Within r2SCAN, Sc$_{7}$NbB$_{24}$O$_{48}$ in P1 is found to have a cell volume V (Z = 1) of 903.2 Å³.
Within r2SCAN, Ca$_{3}$Mn$_{2}$N$_{2}$F$_{4}$ in R$\bar{3}$m is found to have a cell volume V (hexagonal axes) of 432.3 Å³ and a number of formula units Z of 3.
Na2CuPS4 in I-42m was studied in MACE-MPA-0 (machine-learned potential), where its cell volume V equals 358.4 Å³ and its number of atoms in the cell equals 16.
Within MS0, Al$_{4}$PAs$_{2}$Sb in R3m is found to have a cell volume V (hexagonal axes) of 576.0 Å³ and a number of atoms in the cell of 24.
Ra$_{2}$Pb(AsO$_{4}$)$_{2}$ in R$\bar{3}$m was studied in r2SCAN, where its cell volume V (hexagonal axes, 39 atoms) equals 631.4 Å³.
Within BLYP, antifluorite Mg2Ge in Fm-3m is found to have a cell volume V of 271.0 Å³, a number of formula units Z of 4 and a volume per atom of 22.58 Å³.
CdSc$_{2}$Te$_{4}$ in I$\bar{4}$ was studied in r2SCAN, where its cell volume V (14 atoms) equals 523.7 Å³ and its volume per atom equals 37.41 Å³.
MnFe$_{2}$ in P$\bar{3}$m1 was studied in SevenNet-l3i5 (machine-learned potential), where its cell volume V (3 atoms) equals 33.73 Å³.
ZrGe7 in P2/c was studied in r2SCAN, where its cell volume V equals 1373 Å³, its number of atoms in the cell equals 64 and its volume per atom equals 21.46 Å³.
Within BEEF-vdW, AuAgSn4 in I-4m2 is found to have a cell volume V of 312.8 Å³, a number of formula units Z of 2 and a volume per atom of 26.07 Å³.
Within r2SCAN, AuCl3 in P21/c is found to have a cell volume V (16 atoms) of 448.0 Å³.
Within RPBE, perovskite potassium vanadium trifluoride in Pm$\bar{3}$m (remark: not the ground state) is found to have a cell volume V (5 atoms) of 77.91 Å³.
Within PBEsol, titanium nitride is found to have a cell volume V of 74.30 Å³, a number of formula units Z of 4 and a volume per atom of 9.287 Å³.
Within r2SCAN+rVV10, Tl$_{2}$Sr$_{2}$SnS$_{4}$ in P$\bar{3}$m1 is found to have a cell volume V (Z = 1) of 249.5 Å³ and a volume per atom of 27.72 Å³.
Within r2SCAN+D3(BJ), C$_{8}$H$_{8}$BrNO$_{2}$ in P2$_{1}$ is found to have a cell volume V of 410.5 Å³ and a number of atoms in the cell of 40.
Pb$_{2}$SnSe$_{3}$ in P$\bar{3}$m1 was studied in PBE, where its cell volume V equals 175.9 Å³ and its number of atoms in the cell equals 6.